Q: What does r2SCAN give for C on Ge's site next to C on Ge's site in diamond-cubic Ge (Fd-3m)?
A: The pair binding energy (C_Ge× + C_Ge× ⇌ (C_Ge–C_Ge)×, energy released on pairing) is -1.04 eV.

Task: estimate the vdW-DF-cx result for hexagonal Ti₂CuAg₃ (P6̄m2) (under biaxial strain of +0.75% in the (112̄0) plane).
Answer: cell volume per atom 16 A^3/atom

Q: What does r2SCAN+rVV10 shifted to the HSE06 gap give for tetragonal Rb₂TeI₆ (P4/mnc)?
A: The long-wavelength refractive index is 2.53, the ε_inf is 6.38, the n(589 nm) is 3.13, the optical anisotropy Δn in the long-wavelength limit is 0.069, the Δn(589 nm) is 0.180 and the threshold energy for direct absorption of 1 per micrometer is 2.32 eV.

Q: What does r2SCAN give for triclinic EuPd(IO₃)₄ (P1)?
A: The average Bader charge of Eu is 1.90 e, the average Bader charge of Pd is 0.92 e, the average Bader charge of I is 2.66 e and the average Bader charge of O is -1.12 e.

Task: estimate the r2SCAN+rVV10 result for cubic Rb₂NaInCl₆ (Fm3̄m).
Answer: distance to the convex hull 7 meV atom⁻¹, E_coh 3.32 eV/atom and mass per unit volume 3.13 g/cm3

Q: What does r2SCAN give for orthorhombic BaAu₁₀In₂ (Fmmm)?
A: The PDOS(E_F) of barium 5d orbitals per eV per atom of Ba is 0.24, the PDOS(E_F) of gold 5d orbitals per eV per atom of Au is 0.059, the PDOS(E_F) of indium 5s orbitals per eV per atom of In is 0.15 and the PDOS(E_F) of indium 5p orbitals per eV per atom of In is 0.25.

Q: What does r2SCAN with HSE06 band edges give for a Si_Ga center in orthorhombic CaGa₂Se₄ (Fddd) (32h site at (0.12, 0.26, 0.75)) (remark: further charges may be stable)?
A: The ε(−/+) − E_v is 2.50 eV and the E_c − ε(−/+) is 0.53 eV.

Q: What does r2SCAN give for PtSnTe (P213)?
A: The formation energy is -0.6 eV/atom.

Q: What does r2SCAN give for tetragonal La₂Au₄ZnGe₃ (P4̄m2)?
A: The rigidity modulus is 37.9 GPa, the modulus of elasticity is 101 GPa, the Poisson's ratio (μ) is 0.33, the mass per unit volume is 10.8 g/cm3, the incompressibility K is 101 GPa and the A_U is 0.49.

Task: estimate the r2SCAN result for tetragonal Nb₂MoSi₂ (P4/mbm).
Answer: rigidity modulus 131 GPa, modulus of elasticity 327 GPa, Poisson's ratio (μ) 0.25, mass per unit volume 7.32 g/cm3, incompressibility K 216 GPa and A_U 0.18

Task: estimate the r2SCAN+rVV10 with HSE06 band edges result for a TaSe₂ contact to ML MoTe₂ (remark: this method failed a lab check: a barrier's change between two contacts, against spectra).
Answer: Schottky barrier to the conduction band 1.35 eV and Schottky barrier to the valence band 0.0255 eV

Q: What does HSE06 give for a random substitutional alloy of CuScₓGa₁₋ₓO₂ (x = 0.733) (R3̄m)?
A: The bandgap calculated with spin–orbit coupling (SOC) is 3.40 eV, the calculated direct band gap is 3.72 eV and the calculated bowing constant of the band gap is 1.28 eV.

Q: What does r2SCAN with HSE06 band edges give for Sr vacancy in Sr2(NO3)(OH)3 (P-62m) (in equilibrium with the phases into which the crystal would decompose)?
A: The energy of formation for net charge +1 with the electron chemical potential at the VBM is 2.67 eV, the energy of formation for net charge -1 with the electron chemical potential at the VBM is 5.79 eV and the energy of formation for net charge -2 with the electron chemical potential at the VBM is 8.18 eV.

Task: estimate the r2SCAN result for a dilute Ca solute in hexagonal Mn3Ge (P63/mmc) (remark: it replaces Mn).
Answer: E_sol at the solubility limit 2.89 eV and volume change ΔV 27.4 Å³ per solute atom

Task: estimate the r2SCAN result for tetragonal TiFeIr₂ (P4/mmm).
Answer: PDOS(E_F) of titanium 3d orbitals per eV per atom of Ti 0.68, PDOS(E_F) of iron 3d orbitals per eV per atom of Fe 1.14 and PDOS(E_F) of iridium 5d orbitals per eV per atom of Ir 0.34

Q: What does r2SCAN give for cubic Ag₃(SeO₄)F (P4̄3m)?
A: The distance to the convex hull is 18 meV atom⁻¹, the E_coh is 3.26 eV/atom and the mass per unit volume is 6.08 g/cm3.